Computed values

r²SCAN+D4 run on HfMo6S14Br6Cl6 [R-3m] finished: magnetic moment per formula unit = 0.00 μB
DFT (LDA) run on tetragonal Mn3Pd2 [P4/mmm] (remark: not the ground state; doubtful) finished: net moment per formula unit = 8.97 μB
DFT-PBE run on cubic NaLiIn2 [F-43m] finished: magnetic moment = 0.00 μB per formula unit
DFT (r2SCAN) run on rhombohedral Sr3Cr2S6 [R-3c] finished: net magnetic moment = 0.00 μB per formula unit